DFT results

Q: What does r2SCAN+rVV10 give for Cmcm ScGe2(021) on Pnma ThSe2(001) (remark: this method failed a lab check: work of separation)?
A: The work of separation W_sep is 1.05 J/m².

Q: What does r2SCAN+rVV10 give for tetragonal Si3Ge (210) [diamond structure (310)] with a monoclinic CaAl4O7 (100) overlayer?
A: The work of separation W_sep is 1.44 J/m², the d_min (film–substrate) is 1.68 Å and the interface dipole Δ is -1.67 eV.

Q: What does r2SCAN+rVV10 give for hexagonal AlN (10-10) with a hexagonal Pr (0001) overlayer (remark: this method failed a lab check: work of separation)?
A: The work of separation W_sep is 2.38 J/m².

Task: estimate the r2SCAN+rVV10 result for trigonal Ge3N4 (10-10) with a cubic La2O3 (110) overlayer.
Answer: work of separation W_sep 1.95 J/m², d_min (film–substrate) 1.75 Å and interface dipole Δ -2.55 eV

Task: estimate the r2SCAN+rVV10 result for Ir (001) bonded to TiO2 (101) (rutile structure) (remark: this method failed a lab check: a work of adhesion's change between two substrates).
Answer: work of separation W_sep 2.13 J/m², interfacial work of adhesion (bounded above by 2γ of the metal) 2.13 J/m² and contact angle (CA) 114 degrees

Task: estimate the r2SCAN+rVV10 result for C2/m Nb6C5(021) on P42/mnm MgF2(101) (remark: this method failed a lab check: work of separation).
Answer: work of separation W_sep 1.19 J/m²

Task: estimate the r2SCAN+rVV10 result for Pmmn CuTe(001) on P41212 Ti5Si4(100).
Answer: work of separation W_sep 2.08 J/m², d_min (film–substrate) 2.35 Å and CPD 1.06 eV

Q: What does r2SCAN+rVV10 give for the La2TeI2 bilayer?
A: The ideal work of separation is 0.207 J/m², the interlayer shear stiffness is 9.56 GPa/nm and the interlayer gap measured between outermost atom centers is 3.32 Å.

Q: What does r2SCAN+rVV10 give for monoclinic Ga2Se3 (010) with a cubic CaF2 (110) overlayer?
A: The work of separation W_sep is 0.793 J/m², the d_min (film–substrate) is 1.89 Å and the interface dipole Δ is -1.92 eV.

Q: What does r2SCAN+rVV10 give for trigonal ZrS2 (0001) with a rhombohedral NaInSe2 (11-20) overlayer?
A: The work of separation W_sep is 0.280 J/m², the d_min (film–substrate) is 3.02 Å and the interface dipole Δ is -0.194 eV.

Task: estimate the r2SCAN+rVV10 result for orthorhombic Ti9Se2 (010) with a cubic Na (110) overlayer.
Answer: work of separation W_sep 1.11 J/m², d_min (film–substrate) 3.04 Å and CPD -1.07 eV

Task: estimate the r2SCAN+rVV10 result for tetragonal CuGaS2 (110) with a cubic NaCl (100) overlayer, fit 2.
Answer: work of separation W_sep 0.318 J/m², d_min (film–substrate) 2.44 Å and interface dipole Δ -1.35 eV

Task: estimate the r2SCAN+rVV10 result for Ag (111) bonded to Ti-terminated Ti3SiC2 (0001) (312 MAX structure).
Answer: work of separation W_sep 3.22 J/m², interfacial work of adhesion (bounded above by 2γ of the metal) 2.48 J/m², contact angle (CA) 0 degrees and interfacial spacing d 2.43 Å

Q: What does r2SCAN+rVV10 give for cubic Cu (100) with a cubic Co2FeGa (100) overlayer?
A: The work of separation W_sep is 3.23 J/m², the d_min (film–substrate) is 2.32 Å and the CPD is -0.371 eV.

Q: What does r2SCAN+rVV10 give for Im-3m Na(100) on Fm-3m CdO(100) (remark: this method failed a lab check: work of separation)?
A: The work of separation W_sep is 0.923 J/m².

Q: What does r2SCAN+rVV10 give for NiAl (110) bonded to ZrO2 (101) (tetragonal zirconia structure) (remark: this method failed a lab check: a work of adhesion's change between two substrates)?
A: The work of separation W_sep is 1.02 J/m², the interfacial work of adhesion (bounded above by 2γ of the metal) is 1.02 J/m² and the contact angle (CA) is 119 degrees.

Task: estimate the r2SCAN+rVV10 result for cubic ZrO2 (110) with a hexagonal GaN (11-20) overlayer, fit 3.
Answer: work of separation W_sep 1.49 J/m², d_min (film–substrate) 1.83 Å and interface dipole Δ 1.60 eV

Task: estimate the r2SCAN+rVV10 result for F-43m InAs(110) on Cmme Pb2OClF(001).
Answer: work of separation W_sep 0.51 J/m², d_min (film–substrate) 2.22 Å and interface dipole Δ 0.50 eV

Task: estimate the r2SCAN+rVV10 result for Pm-3m ThTe(110) on P63/mcm Ti5Si3(10-11).
Answer: work of separation W_sep 2.29 J/m², d_min (film–substrate) 2.72 Å and CPD -0.97 eV

Q: What does r2SCAN+rVV10 give for RuAl (110) bonded to In2O3 (110) (bixbyite structure) (remark: the interface didn't stay intact; this method failed its lab check)?
A: The work of separation W_sep is 2.02 J/m², the interfacial work of adhesion (bounded above by 2γ of the metal) is 2.02 J/m² and the contact angle (CA) is 105 degrees.

Task: estimate the r2SCAN+rVV10 result for Ir (111) bonded to V-terminated V3Si (001) (A15 structure) (remark: this method failed its lab check).
Answer: work of separation W_sep 4.90 J/m², interfacial work of adhesion (bounded above by 2γ of the metal) 4.90 J/m² and contact angle (CA) 47 degrees

Q: What does r2SCAN+rVV10 give for cubic ZrC (100) with a cubic HfN (100) overlayer?
A: The work of separation W_sep is 4.48 J/m², the d_min (film–substrate) is 2.22 Å and the CPD is -1.74 eV.

Task: estimate the r2SCAN+rVV10 result for tetragonal TaO2 (100) with a cubic PdGa (100) overlayer.
Answer: work of separation W_sep 0.85 J/m², d_min (film–substrate) 1.96 Å and CPD 0.12 eV

Q: What does r2SCAN+rVV10 give for orthorhombic InVO4 (112) with a cubic Ca (111) overlayer, fit 3 (remark: this method failed a lab check: work of separation)?
A: The work of separation W_sep is 3.27 J/m².